compound; space group; method; remark; result
Ta4Ca5O15; No. 164; r2SCAN shifted to the HSE06 gap; -; "long-wavelength limit of the optical refractive index n∞ 2.03; electronic contribution to the dielectric constant 4.13; real part of the complex refractive index at 589 nm 2.08; Δn (long-wavelength limit) 0.063; birefringence at 589 nm 0.069; Abbe no. 33"
CH3LiO3; No. 33; r2SCAN and r2SCAN+rVV10; signs depend on the cell's orientation; "electro-optic coefficient r13 -1.70 pm/V; electro-optic coefficient r42 -1.67 pm/V; electro-optic coefficient r33 1.41 pm/V; electro-optic coefficient r51 -0.86 pm/V; electro-optic coefficient r23 -0.02 pm/V"
Ga2Au2ZrGd; No. 187; DFT (r2SCAN); -; "Gd 5d orbital occupancy per atom 2.1; EF-referenced center of mass of the occupied Gd 5d partial DOS -2.57 eV; Gd 4f orbital occupancy per atom 7.0; EF-referenced center of mass of the occupied Gd 4f partial DOS -5.69 eV; Zr 4d orbital occupancy per atom 3.1; EF-referenced center of mass of the occupied Zr 4d partial DOS -2.49 eV"
C6H6KLiO7; No. 2; r2SCAN+rVV10; -; computed E_gap 4.97 eV